Calculated properties

We ran DFT-r2SCAN on Dy2Ge3O9 (P-1) and found that its ΔE_f is -2.6 eV/atom.
We ran DFT-r2SCAN on Cr3GaC2 (P63/mmc, hexagonal) and found that its elastic constant C11 is 205 GPa, its elastic constant C12 is 134 GPa, its elastic constant C13 is 96.8 GPa, its elastic constant C33 is 286 GPa and its elastic constant C44 is 106 GPa.
We ran DFT-PBEsol on NbTa4Mo (P3m1) and found that its elastic stiffness constant C33 is 292.2 GPa, its elastic stiffness constant C44 is 74.45 GPa, its Drude plasma energy ħω_p averaged over directions is 6.633 eV, its ω_p (basal plane) is 6.567 eV, its c-axis Drude plasma frequency is 6.764 eV and its orientation-averaged ρλ product is 6.316 10⁻¹⁶ Ω m².
We ran r2SCAN with spin–orbit coupling on hole transport in H-lanthanum borate (P21/m, monoclinic) and found that its highest power factor normalised by the relaxation time at room temperature is 7.0 ×10¹⁰ W/(m K² s), its highest power factor normalised by the relaxation time at 600 K is 18 ×10¹⁰ W/(m K² s) and its highest power factor normalised by the relaxation time at 900 K is 28 ×10¹⁰ W/(m K² s).
We ran r2SCAN+rVV10 on a film of α-BaCu2S2(001) on rhombohedral Ba2PCl(0001) and found that its d_min (film–substrate) is 2.32 Å.
We ran DFT-PBEsol on Cu3InS6 (Cmmm, orthorhombic) and found that its electronic density of states near the Fermi level (within about 0.2 eV) is 0.688 states/eV per atom.
We ran DFT-r2SCAN on Ba3Sc(CO3)F7 (Cmcm, orthorhombic) and found that its incompressibility is 64 GPa.
We ran DFT-r2SCAN on InSiP3 (Pnma) and found that its elastic constant C44 is 44.8 GPa, its elastic constant C55 is 46.7 GPa and its elastic constant C66 is 45.1 GPa.
When HgZnP2O7 (C2, monoclinic) is calculated with DFT-HSE06, the computed E_g is 3.9 eV.
We ran DFT-r2SCAN on the Ti3ZnN (130) surface (Cmcm, orthorhombic) and found that its surface energy σ is 2.0 J/m2.
When TmMg2 Laves phase is calculated with DFT-r2SCAN, the DOS at the Fermi level is 0.81 per eV per atom.
We ran HSE06 with spin–orbit coupling on MgS/Ga0.8125Al0.1875As on a (110) GaAs substrate and found that its VBO (MgS − Ga0.8125Al0.1875As) is -2.661 eV, its computed band gap E_g of MgS is 4.532 eV and its computed band gap E_g of Ga0.8125Al0.1875As is 1.534 eV.